First-principles data

orthorhombic C<sub>2</sub>Ge<sub>2</sub>TaTi<sub>3</sub> (#25) | PBEsol | unit cell volume (8 atoms): 111.4 Å³
Ba2Ga3Ge (Fmmm) | r2SCAN | unit cell volume: 1359 Å³ | number of atoms in the cell: 48
LiSrAl3P4 (P-43m) | PET-OMat-S (machine-learned potential) | unit cell volume (Z = 1): 205.2 Å³ | volume per atom: 22.80 Å³
ReMo2Se2Te4 (P-6m2) | rVV10 | unit cell volume: 231.3 Å³ | number of atoms in the cell: 9
marcasite FeTe<sub>2</sub> | PET-OMAD-S (machine-learned potential) | unit cell volume (Z = 2): 123.7 Å³
tetragonal BaGa<sub>5</sub>Sc<sub>4</sub> (#123) | PBEsol | unit cell volume (Z = 1): 202.7 Å³
trigonal MoN<sub>6</sub>Ti<sub>5</sub> (#164) | HSE06 | unit cell volume (Z = 1): 112.6 Å³ | volume per atom: 9.383 Å³
tetragonal In<sub>5</sub>LaRh (#123) | r2SCAN | unit cell volume (Z = 1): 169.1 Å³
trigonal Ba<sub>7</sub>MnO<sub>48</sub>Ru<sub>16</sub> (#157) | r2SCAN | unit cell volume: 1067 Å³ | number of atoms in the cell: 72 | volume per atom: 14.82 Å³
CdPtF6 (R-3) | PBE | unit cell volume (hexagonal axes, 24 atoms): 361.0 Å³
monoclinic Ge<sub>6</sub>O<sub>14</sub>Te (#4) | r²SCAN+rVV10 | unit cell volume: 427.6 Å³ | number of atoms in the cell: 42
weberite-type Ag<sub>2</sub>F<sub>7</sub>GaMg | r2SCAN | unit cell volume: 567.2 Å³ | number of atoms in the cell: 44
cubic AlCsO<sub>4</sub>Ti (#216) | r2SCAN | unit cell volume: 552.4 Å³ | number of atoms in the cell: 28
Pb2HfSnO6 (P4/mmm) | PET-OMat-S (machine-learned potential) | unit cell volume (Z = 1): 141.9 Å³
monoclinic MoO<sub>3</sub> (#5) | r2SCAN | unit cell volume (Z = 24): 1428 Å³
rhombohedral AsHf<sub>4</sub>P<sub>3</sub> (#166) | r2SCAN | unit cell volume (hexagonal axes, 24 atoms): 439.0 Å³
orthorhombic Li<sub>2</sub>Rb<sub>2</sub>Se<sub>4</sub>Zr (#21) | CAM-B3LYP | unit cell volume: 558.6 Å³ | number of formula units Z: 2 | volume per atom: 31.03 Å³
Na2MgMn3O8 (R-3m) | PET-OMat-S (machine-learned potential) | unit cell volume (hexagonal axes, Z = 3): 479.0 Å³ | volume per atom: 11.40 Å³
tetragonal FeNi<sub>3</sub> (#123) | PET-OMat-S (machine-learned potential) | unit cell volume: 43.86 Å³ | number of formula units Z: 1
Al4P3As (Amm2) | GFN1-xTB (tight binding) | unit cell volume: 342.9 Å³ | number of atoms in the cell: 16
monoclinic O<sub>5</sub>PtZn<sub>3</sub> (#12) | r2SCAN | unit cell volume: 1551 Å³ | number of formula units Z: 16
rhombohedral Hf<sub>2</sub>MgO<sub>6</sub>Sr (#146) | PBE0 | unit cell volume (hexagonal axes): 385.5 Å³ | number of atoms in the cell: 30
cubic Al<sub>3</sub>As<sub>4</sub>Ga (#215) | PBEsol | unit cell volume: 183.9 Å³ | number of formula units Z: 1
RbGeAs (P3m1) | PBEsol | unit cell volume (3 atoms): 85.18 Å³